DFT results

With r2SCAN+U, we obtain for Li8Mn2Pa2O11 (space group P1) an E_hull of 68 meV/atom, a crystal density of 5.22 g/cm³ and a formation enthalpy with spin-orbit coupling of -2.618 eV/atom.
Calculations on Al on Hf's site in Na2HfSi2O7 (space group P-1) with HSE (remark: further charges may be stable) yield a (0/-) defect level above the top of the valence band of 1.06 eV and a (0/-) defect level below the bottom of the conduction band of 5.42 eV.
Calculations on MgV2O6 (space group C2/c) with r²SCAN yield a shear modulus of 33.7 GPa, an elastic modulus of 85.1 GPa, a Poisson's ratio σ of 0.26, a crystal density of 3.04 g/cm³, a bulk modulus −V(∂P/∂V) of 58.9 GPa and an A^U of 0.31.
Calculations on RhPtGe2 (space group P2_1/m) with r²SCAN yield a shear modulus of 81.8 GPa, an elastic modulus of 212 GPa, a Poisson's ratio σ of 0.29, a crystal density of 11.7 g/cm³, a bulk modulus −V(∂P/∂V) of 169 GPa and an A^U of 0.19.
Calculations on TaGeSe2 (space group P6_3/mmc) with r2SCAN+SOC yield an enthalpy of formation of -0.48 eV/atom.
Calculations on PbFePuO6 (space group P-31c) with r2SCAN+U yield a NN Pu–O separation of 2.01 angstrom, a NN Fe–O separation of 2.03 angstrom and a NN Pb–O separation of 2.53 angstrom.
With r²SCAN, we obtain for BaZn3P3 (space group Pm-3n) a σ_abs/V for a small spherical nanoparticle in water at λ = 400–700 nm of 4.3 μm²/μm³ and a σ_abs/V for a small spherical nanoparticle in water at λ = 700–1350 nm of 16 μm²/μm³.
With r2SCAN+rVV10 with HSE06 band edges, we obtain for a H interstitial defect (H_{i}) in Si2Se (space group Cmcm) (Δμ at the growth limit of lowest defect ΔHf) a defect formation energy of the +1 charge state for EF at the valence band edge of 1.41 eV and a defect formation energy of the -1 charge state for EF at the valence band edge of 2.08 eV.
With r²SCAN, we obtain for Nb5Rh4Pd (space group P4/mmm) a resistivity–mean free path product along the worst axis of 9.91 ×10⁻¹⁶ Ω m².
With r2SCAN+rVV10, we obtain for CrTiSe4 (space group P2/m) a ⟨V_Bader⟩(Cr) of 10.2 Å3, a ⟨V_Bader⟩(Ti) of 9.4 Å3 and a ⟨V_Bader⟩(Se) of 26.8 Å3.
With r2SCAN+rVV10, we obtain for C11H14N2OS (space group P-1) a shear modulus of 5.6 GPa, an elastic modulus of 14.4 GPa, a Poisson's ratio σ of 0.29, a crystal density of 1.41 g/cm³, a bulk modulus −V(∂P/∂V) of 10.9 GPa and an A^U of 3.4.
Calculations on RbTlS5 (space group Cm) with r2SCAN+rVV10 yield an E_hull of 19 meV/atom, a cohesive energy of 3.10 eV/atom, a crystal density of 3.94 g/cm³ and a formation enthalpy with spin-orbit coupling of -0.432 eV/atom.